Computed values

formula & symmetry & system & method & remark & result \\
\hline
tetragonal Na4RuO4 & I4/m & - & harmonic phonons (r2SCAN, with PBEsol+U's Born charges) & - & harmonic heat capacity at 298 K by r2SCAN 186.3 J/(mol K) \\
orthorhombic La3CoO6 & Cmc2_1 & - & r2SCAN+U & - & vibrational entropy (50 K) 19 J/(mol K); vibrational entropy (100 K) 67 J/(mol K); vibrational entropy (200 K) 165 J/(mol K); vibrational entropy (298 K) 242 J/(mol K); vibrational entropy (600 K) 400 J/(mol K); vibrational entropy (1000 K) 524 J/(mol K) \\
monoclinic RhZrTe2 & P2_1/c & - & r2SCAN+rVV10 & - & energy above hull 70 meV/atom; cohesive energy 5.00 eV/atom; states at Fermi level 0.69 per eV per atom; unenhanced Sommerfeld coefficient 6.48 mJ/(mol K²); density 7.32 g/cm³; formation energy with spin-orbit coupling -0.794 eV/atom \\
ZrSnPt6 & Fm-3m & - & PET-OMAD-S (machine-learned potential) & - & mean linear thermal expansion coefficient at 300 K 9.601 10⁻⁶/K; mean Grüneisen parameter at 300 K 2.468; heat capacity at constant pressure at 300 K 197.68 J/(mol K); entropy at 298.15 K 323.92 J/(mol K) \\
hexagonal ZrTiSbP & P-6m2 & - & r2SCAN & - & energy above hull 11 meV/atom; cohesive energy 5.22 eV/atom; states at Fermi level 0.30 per eV per atom; unenhanced Sommerfeld coefficient 2.84 mJ/(mol K²); density 6.17 g/cm³; formation energy with spin-orbit coupling -1.142 eV/atom \\
monoclinic Hf4Cu2AsP & Pm & - & r2SCAN & - & energy above hull 4 meV/atom; cohesive energy 5.72 eV/atom; states at Fermi level 0.51 per eV per atom; unenhanced Sommerfeld coefficient 9.60 mJ/(mol K²); density 11.64 g/cm³; formation energy with spin-orbit coupling -0.780 eV/atom \\
tetragonal Lu3Ru2Hg & P4/mmm & - & r2SCAN & - & energy above hull 0.0 meV/atom; cohesive energy 4.89 eV/atom; states at Fermi level 0.55 per eV per atom; unenhanced Sommerfeld coefficient 7.80 mJ/(mol K²); density 12.82 g/cm³; formation energy with spin-orbit coupling -0.574 eV/atom \\
Hf2Pt2Co2ZnGa & P-4m2 & at 4.5 GPa & PBEsol+DMFT & - & electronic heat capacity coefficient γ 44.984 mJ/(mol K²) \\
Nb2Re7 & P-3m1 & - & PBEsol+DMFT & - & electronic heat capacity coefficient γ 16.983 mJ/(mol K²) \\
rhombohedral KInS2 & R3m & - & r2SCAN & - & lowest optical phonon at the zone centre (negative if imaginary) 95.02 cm⁻¹; mean linear thermal expansion coefficient at 300 K 15.76 10⁻⁶/K; thermal expansion coefficient across the c axis at 300 K 13.79 10⁻⁶/K; thermal expansion coefficient along the c axis at 300 K 19.70 10⁻⁶/K; mean Grüneisen parameter at 300 K 1.450; heat capacity at constant pressure at 300 K 95.52 J/(mol K) \\
a-Ge39Te61 & - & - & r2SCAN+rVV10 & a learned potential made the glass & vibrational entropy at 300 K 5.62 k_B per atom; zero-point energy 20.2 meV/atom \\
tetragonal In2Ga2AlSb5 & I-4m2 & - & PBEsol & - & lowest optical phonon at the zone centre (negative if imaginary) 35.20 cm⁻¹; mean linear thermal expansion coefficient at 300 K 4.505 10⁻⁶/K; mean Grüneisen parameter at 300 K 0.512; heat capacity at constant pressure at 300 K 238.2 J/(mol K); entropy at 298.15 K 407.9 J/(mol K) \\
rhombohedral Rh3Ga2S2 & R-3m & - & PBEsol+DMFT & - & electronic heat capacity coefficient γ 8.330 mJ/(mol K²) \\
Rb2CdNpO6 & Fm-3m & - & r2SCAN & - & energy above hull 105 meV/atom; cohesive energy 4.44 eV/atom; states at Fermi level 0.46 per eV per atom; unenhanced Sommerfeld coefficient 10.8 mJ/(mol K²); density 6.55 g/cm³; formation energy with spin-orbit coupling -2.106 eV/atom \\
amorphous 69ZnO·26HfO2·5SiO2 & - & - & r2SCAN+rVV10 & a learned potential made the glass & vibrational entropy at 300 K 2.71 k_B per atom; zero-point energy 62.9 meV/atom \\
ScZr4As5 & Immm & - & r2SCAN & - & energy above hull 42 meV/atom; cohesive energy 5.46 eV/atom; states at Fermi level 0.46 per eV per atom; unenhanced Sommerfeld coefficient 10.8 mJ/(mol K²); density 6.41 g/cm³ \\
cubic NbSn & P2_13 & - & PBEsol+DMFT & - & electronic heat capacity coefficient γ 2.656 mJ/(mol K²) \\
tetragonal Pd5SnSi & P4/mmm & - & r2SCAN & - & energy above hull 0.0 meV/atom; cohesive energy 4.67 eV/atom; states at Fermi level 0.15 per eV per atom; unenhanced Sommerfeld coefficient 2.52 mJ/(mol K²); density 10.29 g/cm³; formation energy with spin-orbit coupling -0.606 eV/atom \\
HfNI & R-3m & - & r2SCAN+rVV10 & - & isochoric heat capacity (50 K) 20.4 J/(mol K); isochoric heat capacity (100 K) 39.0 J/(mol K); isochoric heat capacity (200 K) 54.9 J/(mol K); isochoric heat capacity (298 K) 63.0 J/(mol K); isochoric heat capacity (600 K) 71.1 J/(mol K); isochoric heat capacity (1000 K) 73.5 J/(mol K) \\
hexagonal BaIn2P2 & P6_3/mmc & - & r2SCAN+rVV10 & - & vibrational entropy (50 K) 25.5 J/(mol K); vibrational entropy (100 K) 68.5 J/(mol K); vibrational entropy (200 K) 135.0 J/(mol K); vibrational entropy (298 K) 180.5 J/(mol K); vibrational entropy (600 K) 264.5 J/(mol K); vibrational entropy (1000 K) 327.5 J/(mol K) \\
monoclinic La4IrPd2 & C2/m & - & r2SCAN & - & energy above hull 57 meV/atom; cohesive energy 5.15 eV/atom; states at Fermi level 0.75 per eV per atom; unenhanced Sommerfeld coefficient 12.46 mJ/(mol K²); density 7.93 g/cm³; formation energy with spin-orbit coupling -0.706 eV/atom \\
InAlCrF6 & C2 & - & r2SCAN+U & - & vibrational entropy (50 K) 38.7 J/(mol K); vibrational entropy (100 K) 89.1 J/(mol K); vibrational entropy (200 K) 176.4 J/(mol K); vibrational entropy (298 K) 245.7 J/(mol K); vibrational entropy (600 K) 387.0 J/(mol K); vibrational entropy (1000 K) 497.7 J/(mol K) \\
rhombohedral In2Ta2NbSe6 & R32 & - & r2SCAN & - & energy above hull 7 meV/atom; cohesive energy 4.68 eV/atom; states at Fermi level 0.30 per eV per atom; unenhanced Sommerfeld coefficient 7.7 mJ/(mol K²); density 7.08 g/cm³; formation energy with spin-orbit coupling -0.825 eV/atom \\
tetragonal Nb4FeCo & I422 & - & r2SCAN & - & energy above hull 73 meV/atom; cohesive energy 5.85 eV/atom; states at Fermi level 0.84 per eV per atom; unenhanced Sommerfeld coefficient 11.94 mJ/(mol K²); density 8.55 g/cm³ \\